tetragonal In3PBi2 (P4/mmm) by r2SCAN → volume of the conventional unit cell 157.2 Å³, number of atoms in the cell 6, volume per atom 26.20 Å³
tetrataenite (NiFe) by CHGNet 0.3.0 (machine-learned potential) → volume of the unit cell (Z = 1) 22.38 Å³
rhombohedral MgRh2Sn4 (R-3m) by PBEsol → volume of the conventional unit cell (hexagonal axes, Z = 3) 453.6 Å³, volume per atom 21.60 Å³
SrBrF3 (P-6m2) by PBE0 → unit-cell volume (5 atoms) 100.4 Å³, volume per atom 20.08 Å³
trigonal Ba6CuAg (P-31c) by r2SCAN → volume of the unit cell (16 atoms) 863.0 Å³, volume per atom 53.94 Å³
orthorhombic NiGe (Pnma) by SevenNet-l3i5 (machine-learned potential) → unit-cell volume 108.7 Å³, number of formula units Z 4
orthorhombic Hf3InP (Cmcm) by PBEsol → conventional cell volume 404.8 Å³, number of formula units Z 4, volume per atom 20.24 Å³
rhombohedral Nb4N3 (R-3m) by HSE06 → volume of the unit cell (hexagonal axes) 247.0 Å³, number of formula units Z 3, volume per atom 11.76 Å³
rhombohedral Sn2AsPS6 (R3) by r²SCAN+rVV10 → volume of the unit cell (hexagonal axes, 30 atoms) 746.3 Å³
tetragonal SrMoO4 (I41/amd) by MS0 → unit cell volume 407.7 Å³, number of atoms in the cell 24
trigonal CdAl2SnO6 (P-3m1) by r²SCAN+D3(BJ) → volume of the conventional unit cell 115.2 Å³, number of atoms in the cell 10
rhombohedral GeSiCSn (R3m) by rev-vdW-DF2 → volume of the conventional unit cell (hexagonal axes) 212.1 Å³, number of formula units Z 3
trigonal SmMg2Pt2Sb3 (P3m1) by r2SCAN → conventional cell volume 376.6 Å³, number of atoms in the cell 16, volume per atom 23.54 Å³
tetragonal Mn2FeCoAl2 (P4mm) by r2SCAN (remark: doubtful: the cell isn't fully relaxed) → volume of the unit cell (Z = 1) 79.28 Å³
Na2MnSiSe4 (P-4) by r2SCAN → unit-cell volume (8 atoms) 211.8 Å³
orthorhombic TiW (Cmme) by MACE-MPA-0 (machine-learned potential) → unit cell volume (Z = 4) 131.5 Å³
hexagonal Co5As2 (P63cm) by r2SCAN → cell volume (42 atoms) 485.9 Å³
monoclinic Pb2MgSnSe4 (P2/m) by LDA → unit-cell volume (8 atoms) 206.0 Å³, volume per atom 25.76 Å³
tetragonal MgYNO (P4/mmm) by PET-OMAD-S (machine-learned potential) → cell volume (Z = 1) 49.98 Å³, volume per atom 12.50 Å³
cubic LiCu2Al (Fm-3m) by r2SCAN → unit cell volume 198.2 Å³, number of atoms in the cell 16
monoclinic Ta2Zr2Si3Ge (Pm) by PBEsol → volume of the unit cell 134.2 Å³, number of formula units Z 1
rhombohedral NiCu2Al (R-3m) by LAK → conventional cell volume (hexagonal axes, Z = 3) 150.6 Å³
LiCuMnS2 (P-4m2) by PBE → unit cell volume (5 atoms) 89.80 Å³
La4ZnTe3 (Cmmm) by r²SCAN+rVV10 → unit cell volume 528.8 Å³, number of atoms in the cell 16
orthorhombic Pt3AgCu2Al2 (Pmmm) by EAM (force field) (remark: doubtful: it relaxed to a cell whose proportions differ from the given one's by over 8%) → volume of the conventional unit cell 114.0 Å³, number of atoms in the cell 8
rhombohedral KLi2As (R-3m) by r²SCANh → conventional cell volume (hexagonal axes) 283.1 Å³, number of atoms in the cell 12
rhombohedral Ba2NiTaO6 (R3m) by r2SCAN → volume of the unit cell (hexagonal axes, 60 atoms) 828.6 Å³
rhombohedral IrCoSi4 (R-3m) by MACE-MPA-0 (machine-learned potential) → unit-cell volume (hexagonal axes, Z = 3) 256.8 Å³
AuPd4 (I4/mmm) by HSE06 → unit cell volume 154.9 Å³, number of atoms in the cell 10
BiRhTe (P21/c) by r²SCAN+rVV10 → cell volume V 290.2 Å³, number of atoms in the cell 12
orthorhombic Li5WBr8 (Cmmm) by r²SCAN+U → unit cell volume 663.9 Å³, number of formula units Z 2
monoclinic RbTlBiF6 (P21/c) by r2SCAN → unit cell volume 639.0 Å³, number of formula units Z 4